{"formula": "Sr2BiGaS5", "sg": "Cmc21", "xc": "r2SCAN+rVV10 and r2SCAN", "frequency of the most intense Raman mode [cm-1]": 300, "percentage of the total Raman spectral area in the strongest line": 13, "differential Raman cross section per unit volume of the strongest line [×10⁻⁹ per cm per sr]": 600, "Raman efficiency (total) [×10⁻⁹ per cm per sr]": 4700, "average ion-clamped dielectric constant": 6.25}
{"formula": "orthorhombic AgC4N3 (silver tricyanomethanide)", "sg": "Ima2", "xc": "r2SCAN+rVV10 and r2SCAN", "frequency of the most intense Raman mode [cm-1]": 2298, "percentage of the total Raman spectral area in the strongest line": 24, "differential Raman cross section per unit volume of the strongest line [×10⁻⁹ per cm per sr]": 730, "Raman efficiency (total) [×10⁻⁹ per cm per sr]": 3000, "average ion-clamped dielectric constant": 3.38}
{"formula": "cubic sodium selenoantimonate", "xc": "r2SCAN+rVV10 and r2SCAN", "frequency of the most intense Raman mode [cm-1]": 206, "percentage of the total Raman spectral area in the strongest line": 59, "differential Raman cross section per unit volume of the strongest line [×10⁻⁹ per cm per sr]": 6800, "Raman efficiency (total) [×10⁻⁹ per cm per sr]": 11000, "average ion-clamped dielectric constant": 5.45}
{"formula": "tetragonal BeHgTe2", "sg": "P-4m2", "xc": "r2SCAN+rVV10 and r2SCAN", "frequency of the most intense Raman mode [cm-1]": 145, "percentage of the total Raman spectral area in the strongest line": 80, "differential Raman cross section per unit volume of the strongest line [×10⁻⁹ per cm per sr]": 6700, "Raman efficiency (total) [×10⁻⁹ per cm per sr]": 8400, "average ion-clamped dielectric constant": 9.57}
{"formula": "orthorhombic Sn3Ti2O10", "sg": "Cmm2", "xc": "DFT (r2SCAN)", "frequency of the most intense Raman mode [cm-1]": 428, "percentage of the total Raman spectral area in the strongest line": 19, "differential Raman cross section per unit volume of the strongest line [×10⁻⁹ per cm per sr]": 140, "Raman efficiency (total) [×10⁻⁹ per cm per sr]": 780, "average ion-clamped dielectric constant": 5.03}
{"formula": "half-Heusler RhHfSb", "xc": "DFT (r2SCAN)", "frequency of the most intense Raman mode [cm-1]": 202, "percentage of the total Raman spectral area in the strongest line": 56, "differential Raman cross section per unit volume of the strongest line [×10⁻⁹ per cm per sr]": 3400, "Raman efficiency (total) [×10⁻⁹ per cm per sr]": 6000, "average ion-clamped dielectric constant": 14.57}
{"formula": "Ca2LaTaO6", "sg": "Pc", "xc": "DFT (r2SCAN)", "frequency of the most intense Raman mode [cm-1]": 753, "percentage of the total Raman spectral area in the strongest line": 14, "differential Raman cross section per unit volume of the strongest line [×10⁻⁹ per cm per sr]": 58, "Raman efficiency (total) [×10⁻⁹ per cm per sr]": 420, "average ion-clamped dielectric constant": 4.11}
{"formula": "K2NiF4-type calcium orthogermanate", "xc": "DFT (r2SCAN)", "frequency of the most intense Raman mode [cm-1]": 626, "percentage of the total Raman spectral area in the strongest line": 76, "differential Raman cross section per unit volume of the strongest line [×10⁻⁹ per cm per sr]": 66, "Raman efficiency (total) [×10⁻⁹ per cm per sr]": 87, "average ion-clamped dielectric constant": 3.68}